First-principles data

Q: What does PET-OMat-S (machine-learned potential) give for Pd₃In in Pmmn?
A: The volume of the unit cell (Z = 2) is 131.8 Å³ and the volume per atom is 16.47 Å³.

Task: estimate the HSE06 hybrid DFT result for CdPdAu₆ in I4/mmm.
Answer: volume of the unit cell 279.1 Å³ and number of atoms in the cell 16

Task: estimate the r2SCAN meta-GGA result for RbNaO in P4/nmm.
Answer: volume of the unit cell 106.6 Å³ and number of atoms in the cell 6

Task: estimate the r2SCAN meta-GGA result for HfZrW4 in F-43m.
Answer: volume of the unit cell 440.4 Å³, number of formula units Z 4 and volume per atom 18.35 Å³

Task: estimate the PET-OMat-S (machine-learned potential) result for GdGaAl₂O₆ in Cm.
Answer: volume of the unit cell (20 atoms) 239.6 Å³

Q: What does SG4 give for RuCoCu₂Al₆ in P3m1?
A: The volume of the unit cell is 144.5 Å³ and the number of atoms in the cell is 10.

Task: estimate the HSE06 hybrid DFT result for InAl₅P₆ in R3.
Answer: volume of the unit cell (hexagonal axes) 766.1 Å³ and number of formula units Z 3

Task: estimate the r²SCAN+rVV10 result for NaTh₂Se₆ in Pmm2.
Answer: volume of the unit cell (9 atoms) 249.3 Å³ and volume per atom 27.70 Å³